Computed values

Ba₂CaLaSb₃ (space group P3c1, no. 158), temperature: 600 / Boltzmann equation in r2SCAN+rVV10 / Tr(κ_L)/3 at 600 K from DFT (r2SCAN) and the Boltzmann transport equation 0.46 W/m·K / smallest principal value of the lattice thermal conductivity tensor at 600 K from the Boltzmann transport equation with r²SCAN 0.39 W/m·K / lattice thermal conductivity anisotropy ratio κ_max/κ_min at 600 K (BTE, r2SCAN) 1.48 / average phonon linewidth-to-frequency ratio at 600 K from the Boltzmann transport equation with r2SCAN 4.7 % / coherence fraction κ_C/(κ_P + κ_C) at 600 K from r2SCAN BTE calculations 53 %